DFT results

## tetragonal Ti2Ir2NiCuAl2 (space group P-4m2)
LAK results
conventional cell volume: 112.4 Å³
number of formula units Z: 1

## orthorhombic Y2Mg3Zn5 (space group Amm2)
optB88-vdW results
volume of the unit cell: 401.4 Å³
number of formula units Z: 2
volume per atom: 20.07 Å³

## ScTiGa2 (space group Fm-3m)
r²SCAN results
cell volume V: 276.3 Å³
number of atoms in the cell: 16

## monoclinic SnGe3S4 (space group Pm)
rev-vdW-DF2 results
conventional cell volume: 174.2 Å³
number of atoms in the cell: 8

## hexagonal AcTiGe3 (space group P63/mmc)
r²SCAN results
volume of the conventional unit cell (Z = 2): 214.7 Å³
volume per atom: 21.47 Å³

## triclinic CoMn2F6 (space group P-1)
r²SCAN+U results
cell volume V (18 atoms): 226.3 Å³
volume per atom: 12.57 Å³

## InSO3H (space group P-1)
PBEsol results
unit cell volume: 152.6 Å³
number of atoms in the cell: 12
volume per atom: 12.71 Å³

## orthorhombic Ir3Au (space group Cmmm)
PBEsol results
unit cell volume (Z = 2): 117.7 Å³
volume per atom: 14.71 Å³